Simulation summary

| Compound | Symmetry | Theory | Result |
|---|---|---|---|
| MgRhAs2 | R3m | PET-OMat-S (machine-learned potential) | unit cell volume (hexagonal axes) 284.2 Å³; number of formula units Z 3; volume per atom 23.69 Å³ |
| Ge3 Ta2 Zr1 | P3̄m1 | PBEsol | unit cell volume (Z = 1) 109.8 Å³ |
| Mo1 Ru3 | P6₃/mmc | PBEsol | unit cell volume (Z = 2) 110.2 Å³ |
| Hf2 P6 Sc3 Zr1 | C2/m | r2SCAN | unit cell volume 440.5 Å³; number of formula units Z 2 |